DFT results

| Crystal | Theory | Shortest distance across [Å] | Interface dipole [eV] |
|---|---|---|---|
| PtSn2(111) on InGaP2(100) [zincblende (110)] | r2SCAN+rVV10 | 2.55 | -0.39 |
| Sb2Te(0001) on AlSb(110) | r2SCAN+rVV10 | 2.72 | -0.266 |
| P4/mmm SrNb4O6(001) on F-43m CdTe(100) | r2SCAN+rVV10 | 2.55 | -2.34 |
| YPt2(110) on CaCN2(01-12) | r2SCAN+rVV10 | 2.18 | 1.77 |